DFT results

wurtsalt ZnZrN2 (P3m1) | AMSET without the carriers' screening of phonons (r²SCAN's bands fitted to HSE06's, with spin-orbit coupling) | share of polar phonons in the pure crystal's scattering of holes at 600 K: 96 % | ratio of the best axis's peak power factor with holes at 600 K by AMSET to the worst axis's at that doping: 2.3 | peak power factor with holes at 600 K by AMSET along the best axis: 11.7 μW/(cm K²) | conductivity with 10¹⁹ holes per cm³ at 600 K by AMSET: 30 S/cm | mobility with 10¹⁹ holes per cm³ at 600 K by AMSET: 19 cm²/(V s)
ZnIn2S4 (R3m) | AMSET without the carriers' screening of phonons (r²SCAN's bands fitted to HSE06's, with spin-orbit coupling) | share of polar phonons in the pure crystal's scattering of holes at 600 K: 84 % | ratio of the best axis's peak power factor with holes at 600 K by AMSET to the worst axis's at that doping: 153.4 | peak power factor with holes at 600 K by AMSET along the best axis: 12.3 μW/(cm K²) | conductivity with 10¹⁹ holes per cm³ at 600 K by AMSET: 12 S/cm | mobility with 10¹⁹ holes per cm³ at 600 K by AMSET: 8 cm²/(V s)